Formula; Symmetry; Theory; Result; observed
Ni₃Pb₂Se₂ shandite; -; r²SCAN; "magnetization 0.028 T; spin polarization at the Fermi level -42 %"; -
FeNi₃; R3̄m; r²SCAN; "magnetization 1.32 T; spin polarization at the Fermi level -67 %"; FeNi3 (Cu3Au type, Pm-3m): saturation magnetisation = 1.257 T (ordered, approximate)
KLaPuBr6; P-31c; r2SCAN+U; magnetization 0.19 T; -
C15 EuRh₂; -; r²SCAN; "magnetization 1.33 T; spin polarization at the Fermi level 72 %"; -
CsCrGe₂Br₈; P3̄; r2SCAN+U+rVV10; magnetization 0.095 T; -
BaMnPuO₆; P3̄1c; r2SCAN+U; magnetization 0.42 T; -
CoNi₂Zn; Pmmm; r²SCAN; "magnetization 0.73 T; spin polarization at the Fermi level -63 %"; -
Ta₃NbFe₈; R3m; r²SCAN; "magnetization 1.22 T; spin polarization at the Fermi level 42 %"; -
LuNi₂O₄; Fd3̄m; r²SCAN; "magnetization 0.45 T; spin polarization at the Fermi level 100 %"; -
C12H12Ag2CoN8; P-421c; r2SCAN+rVV10; magnetization 0.092 T; -
Ti2MnNiPt2Ga2; P-4m2; r²SCAN; "magnetization 0.066 T; spin polarization at the Fermi level 10 %"; -
Fe₂OF₃; Amm2; r2SCAN+U; magnetization 0.17 T; -